DFT results

According to r2SCAN+U, Li2Ni3SnO8 [C2/m] has a theoretical density of 5.10 g/cm3 and a decomposition energy (negative if stable) of 40 meV/atom.